| crystal | space group | system | functional | electronic heat capacity coefficient γ [mJ/(mol K²)] |
|---|---|---|---|---|
| L12 Ni3Ge | Pm-3m | -0.8% uniaxial strain along [111] | PBEsol+DMFT | 7.756 |
| NbIr | P4/mmm | -1.6% biaxial strain in the (110) plane | PBEsol+DMFT | 3.968 |